Calculated properties

ZrSiC2 (R3m, rhombohedral) by PET-OMat-S (machine-learned potential) => unit-cell volume (hexagonal axes, 12 atoms) 162.7 Å³
Al8Pb (I4/mmm) by HSE06 => unit-cell volume (Z = 2) 329.0 Å³
Ni3Zn3Ga (R-3m) by PBEsol => unit-cell volume (hexagonal axes) 269.5 Å³, number of formula units Z 3
Bi2Ge3O9 (P6_3/m, hexagonal) by r2SCAN => unit-cell volume (Z = 2) 420.6 Å³
TiMoRu2 (Fm-3m, cubic) by PBEsol => unit-cell volume 229.6 Å³, number of formula units Z 4, volume per atom 14.35 Å³
Zr2Mo (P-3m1, trigonal) by HSE06 => unit-cell volume 119.4 Å³, number of formula units Z 2
ZrTi2Hf2N5 (R3m, rhombohedral) by PBEsol => unit-cell volume (hexagonal axes, 30 atoms) 319.1 Å³, volume per atom 10.64 Å³
NbCo2Cu (P4/mmm, tetragonal) by PBEsol => unit-cell volume 47.73 Å³, number of formula units Z 1
C8H4ClF3N4 (P212121) by r2SCAN+rVV10 => unit-cell volume 896.0 Å³, number of atoms in the cell 80, volume per atom 11.20 Å³
YSb2O4Cl (P4/mmm) by PBEsol => unit-cell volume (8 atoms) 121.4 Å³
filled skutterudite CeRu4P12 by SCAN => unit-cell volume 518.2 Å³, number of atoms in the cell 34
Sr3CdIrO6 (R-3c, rhombohedral) by MACE-MPA-0 (machine-learned potential) => unit-cell volume (hexagonal axes, 66 atoms) 978.2 Å³